Calculated properties

According to r2SCAN+rVV10, the SrN2O6 (111)/Cu2O (111) interface, fit 2 has a work of interfacial separation of 0.712 J/m², a shortest interatomic distance across the interface of 1.87 angstrom and an interfacial dipole of -0.00494 eV.

At the r2SCAN level, AlTa3(PO4)6 (R3) (remark: signs depend on the cell's orientation) shows an electronic term of the EO tensor element r33 of 0.55 pm/V, an electronic term of the EO tensor element r11 of 0.33 pm/V, an electronic term of the EO tensor element r13 of -0.22 pm/V, an electronic term of the EO tensor element r22 of -0.29 pm/V, an electronic term of the EO tensor element r51 of -0.23 pm/V and an electronic term of the EO tensor element r41 of 0.00 pm/V.

At the r2SCAN+rVV10 level, monoclinic KSb2 (C2/m, No. 12) shows a bulk modulus of 22 GPa.

At the PBE0 level, the oxygen vacancy adjacent to sodium replacing magnesium in cubic MgO (Fm-3m, No. 225) shows a binding energy of the complex for Na(Mg)^-1 + V(O)^+2 ⇌ (Na(Mg)–V(O))^+1 (energy cost of separating the pair) of 1.31 eV, a binding energy of the complex for Na(Mg)^-1 + V(O)^+1 ⇌ (Na(Mg)–V(O))^0 (energy cost of separating the pair) of 0.73 eV and a binding energy of the complex for Na(Mg)^-1 + V(O)^0 ⇌ (Na(Mg)–V(O))^-1 (energy cost of separating the pair) of 0.07 eV.